Crystal, Symmetry, Functional, Net moment [μB/formula unit]
MoSeS, "P3m1, trigonal", optB86b-vdW, 0.00